Li4MnPd5 in P4/mmm by DFT-PBEsol (remark: not the ground state; doubtful: two programs disagree under PBEsol) => magnetic moment per formula unit 4.42 μB
beta-trilithium phosphate by DFT-r2SCAN => magnetic moment per formula unit 0.00 μB
NiMn2Cr2Se6 in C2/m by DFT-r2SCAN => magnetic moment per formula unit 14.00 μB
LiMo6S8 in R-3 by DFT-r2SCAN => magnetic moment per formula unit 0.00 μB
CaOs2Al2B in P4/mmm by r²SCAN+rVV10 => magnetic moment per formula unit 0.00 μB
Tl2Cu2SiSe4 in Ibam by DFT-HSE06 => magnetic moment per formula unit 0.00 μB
La6Al2As7 in R-3 by DFT-r2SCAN => magnetic moment per formula unit 0.00 μB
SrNi2O3 in Cmmm by WC (remark: doubtful; another spin order may be lower) => magnetic moment per formula unit 0.74 μB